First-principles data

With AM05+U, we obtain for trigonal Ba3FeBi2O9 (space group P-3m1) (under 3 GPa) a density of states within about 0.4 eV of the Fermi level of 0.080 states/eV per atom, a spin polarisation near the Fermi level of -39.74 % and a largest spin moment on one atom of 4.148 μB.

With HSE06, we obtain for gold substituting for rhodium (AuRh) (site 1 of 2) in orthorhombic NbRh (space group Pmma) (1 out of 12) a density of states within about 0.4 eV of the Fermi level of 0.673 states/eV per atom.

With rev-vdW-DF2, we obtain for P substituting for C (next to 3 Hf, 2 Nb and 1 Ta) in Hf3Ta2NbC6 (space group P-1) (1 in 12) a density of states within about 0.4 eV of the Fermi level of 0.299 states/eV per atom.

With PBEsol, we obtain for iron substituting for palladium (FePd) (next to 8 Pd, 2 W and 2 Zn) in tetragonal WPd6Zn (space group P4/mmm) (1 out of 24) a density of states within about 0.4 eV of the Fermi level of 0.486 states/eV per atom, a spin polarisation near the Fermi level of -16.92 %, a net spin moment of the cell of 0.753 μB and a largest spin moment on one atom of 1.780 μB.